{"formula": "ZrNbO4", "sg": "I41md", "xc": "r2SCAN", "absorption cross section per unit volume of a small sphere in water from 400 to 700 nm [μm²/μm³]": 4.7, "absorption cross section per unit volume of a small sphere in water from 700 to 1350 nm [μm²/μm³]": 21}
{"formula": "La₁₀Bi₃Te₃", "sg": "P6̄2m", "xc": "r2SCAN+rVV10", "absorption cross section per unit volume of a small sphere in water from 400 to 700 nm [μm²/μm³]": 19, "absorption cross section per unit volume of a small sphere in water from 700 to 1350 nm [μm²/μm³]": 8.6}
{"formula": "Ba₂SnGe", "sg": "Amm2", "xc": "r2SCAN", "absorption cross section per unit volume of a small sphere in water from 400 to 700 nm [μm²/μm³]": 12, "absorption cross section per unit volume of a small sphere in water from 700 to 1350 nm [μm²/μm³]": 4.5}
{"formula": "Ag₂Au₃Sn", "sg": "Cmmm", "xc": "r2SCAN", "absorption cross section per unit volume of a small sphere in water from 400 to 700 nm [μm²/μm³]": 20, "absorption cross section per unit volume of a small sphere in water from 700 to 1350 nm [μm²/μm³]": 2.6}
{"formula": "SrAgGa₂Si", "sg": "Imm2", "xc": "r2SCAN", "absorption cross section per unit volume of a small sphere in water from 400 to 700 nm [μm²/μm³]": 11, "absorption cross section per unit volume of a small sphere in water from 700 to 1350 nm [μm²/μm³]": 7.2}
{"formula": "Mg₂IrPt", "sg": "P4/mmm", "xc": "r2SCAN", "absorption cross section per unit volume of a small sphere in water from 400 to 700 nm [μm²/μm³]": 22, "absorption cross section per unit volume of a small sphere in water from 700 to 1350 nm [μm²/μm³]": 4.0}
{"formula": "Zr₄Au₂In₅", "sg": "P2/m", "xc": "r2SCAN", "absorption cross section per unit volume of a small sphere in water from 400 to 700 nm [μm²/μm³]": 13, "absorption cross section per unit volume of a small sphere in water from 700 to 1350 nm [μm²/μm³]": 4.9}
{"formula": "beta-LiSn", "xc": "r2SCAN", "absorption cross section per unit volume of a small sphere in water from 400 to 700 nm [μm²/μm³]": 12, "absorption cross section per unit volume of a small sphere in water from 700 to 1350 nm [μm²/μm³]": 5.6}
{"formula": "Sr₂Zn₂In", "sg": "C2/c", "xc": "r2SCAN", "absorption cross section per unit volume of a small sphere in water from 400 to 700 nm [μm²/μm³]": 28, "absorption cross section per unit volume of a small sphere in water from 700 to 1350 nm [μm²/μm³]": 4.4}
{"formula": "Pd₅InSn", "sg": "P4/mmm", "xc": "r2SCAN", "absorption cross section per unit volume of a small sphere in water from 400 to 700 nm [μm²/μm³]": 19, "absorption cross section per unit volume of a small sphere in water from 700 to 1350 nm [μm²/μm³]": 3.8}
{"formula": "YZr₄N₄", "sg": "I4/m", "xc": "r2SCAN", "absorption cross section per unit volume of a small sphere in water from 400 to 700 nm [μm²/μm³]": 27, "absorption cross section per unit volume of a small sphere in water from 700 to 1350 nm [μm²/μm³]": 5.5}
{"formula": "LaRh₂Pd₃", "sg": "Cmmm", "xc": "r2SCAN", "absorption cross section per unit volume of a small sphere in water from 400 to 700 nm [μm²/μm³]": 15, "absorption cross section per unit volume of a small sphere in water from 700 to 1350 nm [μm²/μm³]": 4.2}
{"formula": "ScTiIrGa", "sg": "P4mm", "xc": "r2SCAN", "absorption cross section per unit volume of a small sphere in water from 400 to 700 nm [μm²/μm³]": 13, "absorption cross section per unit volume of a small sphere in water from 700 to 1350 nm [μm²/μm³]": 4.8}
{"formula": "La₅Zn", "sg": "P4/mmm", "xc": "r2SCAN", "absorption cross section per unit volume of a small sphere in water from 400 to 700 nm [μm²/μm³]": 15, "absorption cross section per unit volume of a small sphere in water from 700 to 1350 nm [μm²/μm³]": 3.9}
{"formula": "Tm₆Zn₂₃", "sg": "Fm3̄m", "xc": "r2SCAN", "absorption cross section per unit volume of a small sphere in water from 400 to 700 nm [μm²/μm³]": 12, "absorption cross section per unit volume of a small sphere in water from 700 to 1350 nm [μm²/μm³]": 3.5}
{"formula": "Y5Sc3Se8", "sg": "R-3m", "xc": "r2SCAN", "absorption cross section per unit volume of a small sphere in water from 400 to 700 nm [μm²/μm³]": 49, "absorption cross section per unit volume of a small sphere in water from 700 to 1350 nm [μm²/μm³]": 6.4}